crystal & symmetry & theory & result \\
\hline
Ni3Mn2Ti(PO4)6 & P1, no. 1 & r2SCAN+U & unit-cell volume (Z = 1) 422.6 Å³ \\
HMnSe2 & Cmcm, no. 63 & PBEsol & unit-cell volume 273.0 Å³; number of formula units Z 4 \\
Au6In2Ga & P-62m, no. 189 & r2SCAN & unit-cell volume 165.6 Å³; number of atoms in the cell 9; volume per atom 18.40 Å³ \\
Mo2Re3O2N8H5 & P3m1, no. 156 & r2SCAN+rVV10 & unit-cell volume 181.6 Å³; number of atoms in the cell 20 \\
Ni4Ag & C2/m, no. 12 & PBEsol & unit-cell volume (Z = 2) 117.4 Å³ \\
IrPb & Cmcm, no. 63 & r2SCAN & unit-cell volume (8 atoms) 168.9 Å³ \\
ordered RbAl0.25Ga0.75Si0.5Ge0.5 & Imm2, no. 44 & HSE06 & unit-cell volume 725.4 Å³; number of atoms in the cell 24; volume per atom 30.23 Å³ \\
iron(II) carbodiimide (FeCN2) & P-6m2, no. 187 & PET-OMat-S (machine-learned potential) & unit-cell volume 85.08 Å³; number of formula units Z 2 \\
LaPd3Pt2 & P6/mmm, no. 191 & PBEsol & unit-cell volume (Z = 1) 108.6 Å³ \\
In2ZnHfN4 & Pm, no. 6 & SCAN+rVV10 & unit-cell volume (8 atoms) 115.0 Å³ \\
Rb3K3Se4S2 & P-62m, no. 189 & r2SCAN+rVV10 & unit-cell volume (12 atoms) 416.8 Å³ \\
SrZnSi & Pnma, no. 62 & PBEsol & unit-cell volume 254.6 Å³; number of formula units Z 4 \\